formula, space group, case, functional, energy gap E_g from HSE06 with a mixing parameter of 14% [eV]
ferrous oxide, "C2/c, No. 15", share: 14, HSE06 with 14% exact exchange, 0.72